- Th6Sb3AsP2 [C2/m]: r2SCAN+rVV10 occupation n_6d per Th atom 2.7, occupation n_5f per Th atom 0.5, thorium 5f band centre (filled states only, Fermi level at zero) -1.86 eV, occupation n_5s per Sb atom 1.4, antimony 5s band centre (filled states only, Fermi level at zero) -9.43 eV, occupation n_5p per Sb atom 3.6
- Sc₃VRu₄ [P4/mmm]: r²SCAN occupation n_3d per Sc atom 1.8, scandium 3d band centre (filled states only, Fermi level at zero) -1.95 eV, occupation n_3d per V atom 3.7, vanadium 3d band centre (filled states only, Fermi level at zero) -2.50 eV, occupation n_4d per Ru atom 7.5, ruthenium 4d band centre (filled states only, Fermi level at zero) -2.13 eV
- C₇H₁₀B₂O₅ [P-1]: r2SCAN+rVV10 occupation n_2p per C atom 2.9, occupied C 2p band centre relative to the VBM -4.20 eV, occupation n_1s per H atom 0.6, occupied H 1s band centre relative to the VBM -5.78 eV, occupation n_2p per B atom 1.3, occupied B 2p band centre relative to the VBM -4.92 eV
- La6CoI10 [P-1]: r2SCAN+rVV10 occupation n_5p per I atom 5.3, occupied I 5p band centre relative to the VBM -4.04 eV
- C6H8CdCl2N2 [P21/m]: r2SCAN+rVV10 occupation n_2p per N atom 4.1, occupied N 2p band centre relative to the VBM -6.20 eV, occupation n_1s per H atom 0.6, occupied H 1s band centre relative to the VBM -6.50 eV, occupation n_4d per Cd atom 10, occupied Cd 4d band centre relative to the VBM -7.46 eV
- NiFeO(PO₄) [Pnma]: r2SCAN+U occupation n_2p per O atom 5.1, occupied O 2p band centre relative to the VBM -3.52 eV
- TlCdF₃ [R3c]: r²SCAN occupation n_2p per F atom 5.7, occupied F 2p band centre relative to the VBM -2.22 eV
- MoNi₁₂Sn₃ [P4/mmm]: r²SCAN occupation n_4d per Mo atom 5.3, molybdenum 4d band centre (filled states only, Fermi level at zero) -3.81 eV, occupation n_3d per Ni atom 8.9, nickel 3d band centre (filled states only, Fermi level at zero) -2.15 eV, occupation n_5s per Sn atom 1.4, tin 5s band centre (filled states only, Fermi level at zero) -8.85 eV